Computed values

indium arsenide (110) (F$\bar{4}$3m)/SiGe(110) (F$\bar{4}$3m) junction
functional: r²SCAN+rVV10 with HSE06 band edges
band offset VBM(film) − VBM(substrate): -0.658 eV
band offset CBM(film) − CBM(substrate): -1.37 eV

platinum disulfide (0001) (P$\bar{3}$m1)/hafnium oxide (111) (Fm$\bar{3}$m) junction
functional: r²SCAN+rVV10 with HSE06 band edges
band offset VBM(film) − VBM(substrate): 1.29 eV
band offset CBM(film) − CBM(substrate): -2.94 eV